Simulation summary

## CaMg9Al3 [C2/m]
r²SCAN results
average Bader volume per Ca atom: 17.1 Å³
average Bader volume per Mg atom: 12.2 Å³
average Bader volume per Al atom: 51.8 Å³

## FeSc6Te2 [P-62m]
r²SCAN results
average Bader volume per Sc atom: 14.5 Å³
average Bader volume per Fe atom: 36.5 Å³
average Bader volume per Te atom: 37.5 Å³

## As4Ca3Pd4 [Pmmm]
r²SCAN results
average Bader volume per Ca atom: 13.8 Å³
average Bader volume per Pd atom: 21.6 Å³
average Bader volume per As atom: 23.2 Å³

## Al2Au2In [P63/mmc]
r²SCAN results
average Bader volume per Au atom: 31.6 Å³
average Bader volume per In atom: 18.9 Å³
average Bader volume per Al atom: 8.4 Å³

## CoGa2Zr6 [P-62m]
r²SCAN results
average Bader volume per Zr atom: 18.1 Å³
average Bader volume per Co atom: 21.0 Å³
average Bader volume per Ga atom: 24.6 Å³

## C11H7ClO3 [P-1]
r2SCAN+rVV10 results
average Bader volume per C atom: 9.0 Å³
average Bader volume per H atom: 5.9 Å³
average Bader volume per O atom: 16.9 Å³
average Bader volume per Cl atom: 27.8 Å³

## RbHB2P2O9 [P21/c]
r²SCAN results
average Bader volume per Rb atom: 27.5 Å³
average Bader volume per H atom: 1.1 Å³
average Bader volume per B atom: 1.1 Å³
average Bader volume per P atom: 2.7 Å³
average Bader volume per O atom: 15.6 Å³

## AuPdSe2 [R-3m]
r²SCAN results
average Bader volume per Pd atom: 16.2 Å³
average Bader volume per Au atom: 30.5 Å³
average Bader volume per Se atom: 23.0 Å³

## B2GdRu [Pnma]
r²SCAN results
average Bader volume per Gd atom: 15.1 Å³
average Bader volume per Ru atom: 16.9 Å³
average Bader volume per B atom: 9.2 Å³

## Au8Ga4La [I4/mmm]
r²SCAN results
average Bader volume per La atom: 20.4 Å³
average Bader volume per Au atom: 20.5 Å³
average Bader volume per Ga atom: 13.0 Å³

## In3Ir2NiY3 [P-62m]
r²SCAN results
average Bader volume per Y atom: 15.1 Å³
average Bader volume per Ni atom: 17.9 Å³
average Bader volume per Ir atom: 28.5 Å³
average Bader volume per In atom: 21.9 Å³

## Ag3AlLa2 [Fmmm]
r²SCAN results
average Bader volume per La atom: 23.6 Å³
average Bader volume per Ag atom: 26.5 Å³
average Bader volume per Al atom: 20.4 Å³

## Bi3NbO7 [C2221]
r²SCAN results
average Bader volume per Bi atom: 18.2 Å³
average Bader volume per Nb atom: 9.1 Å³
average Bader volume per O atom: 14.3 Å³

## AtAu5Cs8 [I-4]
r²SCAN results
average Bader volume per Cs atom: 42.0 Å³
average Bader volume per Au atom: 52.9 Å³
average Bader volume per At atom: 63.3 Å³

## Mo4O15Y2 [P21/c]
r²SCAN results
average Bader volume per Y atom: 12.6 Å³
average Bader volume per Mo atom: 10.7 Å³
average Bader volume per O atom: 17.2 Å³

## AgCl6KU [P-31c]
r2SCAN+U results
average Bader volume per K atom: 22.4 Å³
average Bader volume per Ag atom: 19.8 Å³
average Bader volume per U atom: 19.0 Å³
average Bader volume per Cl atom: 34.7 Å³

## Mo2O8PbTl2 [R-3m]
r²SCAN results
average Bader volume per Tl atom: 26.7 Å³
average Bader volume per Pb atom: 21.9 Å³
average Bader volume per Mo atom: 11.1 Å³
average Bader volume per O atom: 16.3 Å³

## CsMgPO4·6H2O [F-43m]
r²SCAN results
average Bader volume per Cs atom: 40.6 Å³
average Bader volume per Mg atom: 4.6 Å³
average Bader volume per H atom: 1.6 Å³
average Bader volume per P atom: 2.8 Å³
average Bader volume per O atom: 17.7 Å³

## Ca2EuO6Ru [Pc]
r²SCAN results
average Bader volume per Ca atom: 11.4 Å³
average Bader volume per Eu atom: 15.4 Å³
average Bader volume per Ru atom: 9.7 Å³
average Bader volume per O atom: 13.5 Å³

## FeHf2Pd [P4/mmm]
r²SCAN results
average Bader volume per Hf atom: 14.4 Å³
average Bader volume per Fe atom: 17.5 Å³
average Bader volume per Pd atom: 21.6 Å³

## Mg9InGa2 [P4/mmm]
r²SCAN results
average Bader volume per Mg atom: 10.3 Å³
average Bader volume per In atom: 52.8 Å³
average Bader volume per Ga atom: 51.6 Å³

## PPtSm [P-6m2]
r²SCAN results
average Bader volume per Sm atom: 17.3 Å³
average Bader volume per Pt atom: 23.0 Å³
average Bader volume per P atom: 19.1 Å³

## Ni2Zn3Zr2 [C2/m]
r²SCAN results
average Bader volume per Zr atom: 14.8 Å³
average Bader volume per Ni atom: 15.9 Å³
average Bader volume per Zn atom: 15.3 Å³

## Cu2InAlS4 [I-42m]
r²SCAN results
average Bader volume per Cu atom: 13.9 Å³
average Bader volume per In atom: 18.3 Å³
average Bader volume per Al atom: 5.4 Å³
average Bader volume per S atom: 26.5 Å³